| Formula | Symmetry | Method | Result |
|---|---|---|---|
| tetragonal MnPd2Ag | P4/mmm | DFT (r2SCAN) | distance to the convex hull 7 meV atom⁻¹; cohesive energy of the solid 3.91 eV/atom; DOS at the Fermi level 0.31 per eV per atom; unrenormalised electronic heat capacity coefficient 2.96 mJ/(mol K²); crystallographic density D_x 10.11 g/cm³ |
| trigonal Ba3BiFe2O9 | P-3m1 | r²SCAN+U | distance to the convex hull 28 meV atom⁻¹; DOS at the Fermi level 0.07 per eV per atom; unrenormalised electronic heat capacity coefficient 2.6 mJ/(mol K²); crystallographic density D_x 7.17 g/cm³; E_form (SOC) -2.129 eV/atom |